Simulation summary

## cubic ZrNb7 (space group Im-3m, no. 229)
anisotropic Eliashberg theory in r2SCAN results
superconducting temperature by anisotropic Eliashberg theory in r2SCAN: 19.2 K

## cubic HfZrMo4 (space group F-43m, no. 216)
anisotropic Eliashberg theory in r2SCAN results
superconducting temperature by anisotropic Eliashberg theory in r2SCAN: 0.0 K